Cu3Au2 in C2/m, No. 12 by r2SCAN meta-GGA -> imaginary part of the interband dielectric function at 3 eV 7.4, imaginary part of the interband dielectric function at 5 eV 5.1
Sr3Ga9Al2 in Immm, No. 71 by r2SCAN meta-GGA -> imaginary part of the interband dielectric function at 3 eV 16, imaginary part of the interband dielectric function at 5 eV 4.8
La2NiSi3 in Fmmm, No. 69 by r2SCAN meta-GGA -> imaginary part of the interband dielectric function at 0.5 eV 30, imaginary part of the interband dielectric function at 0.75 eV 21, imaginary part of the interband dielectric function at 1 eV 16, imaginary part of the interband dielectric function at 1.25 eV 15, imaginary part of the interband dielectric function at 1.5 eV 22, imaginary part of the interband dielectric function at 2 eV 18
ZrCoRu2B in P4/mmm, No. 123 by r2SCAN meta-GGA -> imaginary part of the interband dielectric function at 3 eV 29, imaginary part of the interband dielectric function at 5 eV 12
Ca2Rh2Sn3 in C2/m, No. 12 by r2SCAN meta-GGA -> imaginary part of the interband dielectric function at 0.5 eV 45, imaginary part of the interband dielectric function at 0.75 eV 26, imaginary part of the interband dielectric function at 1 eV 20, imaginary part of the interband dielectric function at 1.25 eV 16, imaginary part of the interband dielectric function at 1.5 eV 16, imaginary part of the interband dielectric function at 2 eV 14
La2PdPt3Zn4 in P-4m2, No. 115 by r2SCAN meta-GGA -> imaginary part of the interband dielectric function at 0.5 eV 83, imaginary part of the interband dielectric function at 0.75 eV 65, imaginary part of the interband dielectric function at 1 eV 39, imaginary part of the interband dielectric function at 1.25 eV 26, imaginary part of the interband dielectric function at 1.5 eV 20, imaginary part of the interband dielectric function at 2 eV 12
Zr4IrPd3 in Pm, No. 6 by r2SCAN meta-GGA -> imaginary part of the interband dielectric function at 0.5 eV 73, imaginary part of the interband dielectric function at 0.75 eV 44, imaginary part of the interband dielectric function at 1 eV 33, imaginary part of the interband dielectric function at 1.25 eV 29, imaginary part of the interband dielectric function at 1.5 eV 25, imaginary part of the interband dielectric function at 2 eV 19
YCoC in P4/mmm, No. 123 by r2SCAN meta-GGA -> imaginary part of the interband dielectric function at 3 eV 9.6, imaginary part of the interband dielectric function at 5 eV 4.5
Pd2Pt3Sb2 in C2/m, No. 12 by r2SCAN meta-GGA -> imaginary part of the interband dielectric function at 0.5 eV 92, imaginary part of the interband dielectric function at 0.75 eV 60, imaginary part of the interband dielectric function at 1 eV 43, imaginary part of the interband dielectric function at 1.25 eV 30, imaginary part of the interband dielectric function at 1.5 eV 24, imaginary part of the interband dielectric function at 2 eV 18
Ga3Ge in I4/mmm, No. 139 by r2SCAN meta-GGA -> imaginary part of the interband dielectric function at 0.5 eV 90, imaginary part of the interband dielectric function at 0.75 eV 72, imaginary part of the interband dielectric function at 1 eV 56, imaginary part of the interband dielectric function at 1.25 eV 52, imaginary part of the interband dielectric function at 1.5 eV 48, imaginary part of the interband dielectric function at 2 eV 34
YbSn in P4/mmm, No. 123 by r2SCAN meta-GGA -> imaginary part of the interband dielectric function at 0.5 eV 50, imaginary part of the interband dielectric function at 0.75 eV 50, imaginary part of the interband dielectric function at 1 eV 53, imaginary part of the interband dielectric function at 1.25 eV 24, imaginary part of the interband dielectric function at 1.5 eV 17, imaginary part of the interband dielectric function at 2 eV 13
YRh2IrC in P4/mmm, No. 123 by r2SCAN meta-GGA -> imaginary part of the interband dielectric function at 0.5 eV 31, imaginary part of the interband dielectric function at 0.75 eV 35, imaginary part of the interband dielectric function at 1 eV 22, imaginary part of the interband dielectric function at 1.25 eV 19, imaginary part of the interband dielectric function at 1.5 eV 22, imaginary part of the interband dielectric function at 2 eV 27
PtCuZn2 in P4/mmm by r2SCAN meta-GGA -> imaginary part of the interband dielectric function at 3 eV 11, imaginary part of the interband dielectric function at 5 eV 7.4
Pt2Te2Se in R-3m, No. 166 by r²SCAN+rVV10 -> imaginary part of the interband dielectric function at 0.5 eV 47, imaginary part of the interband dielectric function at 0.75 eV 57, imaginary part of the interband dielectric function at 1 eV 48, imaginary part of the interband dielectric function at 1.25 eV 47, imaginary part of the interband dielectric function at 1.5 eV 39, imaginary part of the interband dielectric function at 2 eV 23
Mg4Rh3 in I4/mmm, No. 139 by r2SCAN meta-GGA -> imaginary part of the interband dielectric function at 3 eV 9.4, imaginary part of the interband dielectric function at 5 eV 5.6
Ba2Ca2Mg15 in R-3m, No. 166 by r2SCAN meta-GGA -> imaginary part of the interband dielectric function at 3 eV 4.5, imaginary part of the interband dielectric function at 5 eV 1.7
MgRhBi in F-43m by r2SCAN meta-GGA -> imaginary part of the interband dielectric function at 0.5 eV 40, imaginary part of the interband dielectric function at 0.75 eV 35, imaginary part of the interband dielectric function at 1 eV 13, imaginary part of the interband dielectric function at 1.25 eV 7.6, imaginary part of the interband dielectric function at 1.5 eV 5.2, imaginary part of the interband dielectric function at 2 eV 9.9
Sr2Zn4Ga in P21/m by r2SCAN meta-GGA -> imaginary part of the interband dielectric function at 0.5 eV 81, imaginary part of the interband dielectric function at 0.75 eV 66, imaginary part of the interband dielectric function at 1 eV 44, imaginary part of the interband dielectric function at 1.25 eV 31, imaginary part of the interband dielectric function at 1.5 eV 22, imaginary part of the interband dielectric function at 2 eV 18
PtAgAu2 in P4/mmm, No. 123 by r2SCAN meta-GGA -> imaginary part of the interband dielectric function at 3 eV 8.8, imaginary part of the interband dielectric function at 5 eV 5.5
RuIr4Ga5 in P4/mmm, No. 123 by r2SCAN meta-GGA -> imaginary part of the interband dielectric function at 0.5 eV 48, imaginary part of the interband dielectric function at 0.75 eV 20, imaginary part of the interband dielectric function at 1 eV 18, imaginary part of the interband dielectric function at 1.25 eV 20, imaginary part of the interband dielectric function at 1.5 eV 19, imaginary part of the interband dielectric function at 2 eV 15
Pd9Zn2Bi in P4/mmm by r2SCAN meta-GGA -> imaginary part of the interband dielectric function at 3 eV 12, imaginary part of the interband dielectric function at 5 eV 5.3
Tl2BiSbSe4 in Imma by r²SCAN+rVV10 -> imaginary part of the interband dielectric function at 3 eV 27, imaginary part of the interband dielectric function at 5 eV 3.7
YRhAg2 in P4/mmm, No. 123 by r2SCAN meta-GGA -> imaginary part of the interband dielectric function at 3 eV 19, imaginary part of the interband dielectric function at 5 eV 3.4
V4AuZnC2 in P-6m2 by r2SCAN meta-GGA -> imaginary part of the interband dielectric function at 3 eV 14, imaginary part of the interband dielectric function at 5 eV 9.3